DFT results

We ran r²SCAN on LiNbRhGa in F-43m and found that its conventional cell volume (Z = 4) is 227.2 Å³.